DFT results

formula & space group & functional & result \\
\hline
Mg2PBr & R-3m & DFT (r2SCAN) & E above hull 81 meV atom⁻¹; cohesive energy E$_{c}$ 3.11 eV atom⁻¹; volumetric mass density 3.07 g cm⁻³ \\
Rb$_{4}$H$_{2}$IBr & P2/m & r²SCAN+rVV10 & E above hull 40 meV atom⁻¹; cohesive energy E$_{c}$ 2.39 eV atom⁻¹; volumetric mass density 3.23 g cm⁻³; formation energy per atom including spin-orbit coupling -1.020 eV atom⁻¹ \\